First-principles data

Ca₁₀CO₂₇P₆ (P1)
functional: r2SCAN
EFG Vzz (C): 3.19 ×10²¹ V/m²
η of the EFG at C: 0.16

Cu₅NiMg₂ (P4/mmm)
functional: r2SCAN
EFG Vzz (Ni): -2.63 ×10²¹ V/m²
η of the EFG at Ni: 0.00
size of the Ni NMR quadrupolar coupling CQ: 10.3 MHz
highest-frequency Ni NQR line: 5.16 MHz

PtCoAgO₄ (Imma)
functional: r2SCAN+U
EFG Vzz (Ag): 7.15 ×10²¹ V/m²
η of the EFG at Ag: 0.99
EFG Vzz (Co): 3.15 ×10²¹ V/m²
η of the EFG at Co: 0.05
size of the Co NMR quadrupolar coupling CQ: 31.9 MHz
highest-frequency Co NQR line: 6.84 MHz

ScRuPtZn (Pmmm)
functional: r2SCAN
EFG Vzz (Sc): 0.80 ×10²¹ V/m²
η of the EFG at Sc: 0.78
size of the Sc NMR quadrupolar coupling CQ: 4.26 MHz
highest-frequency Sc NQR line: 0.853 MHz
EFG Vzz (Ru): -6.23 ×10²¹ V/m²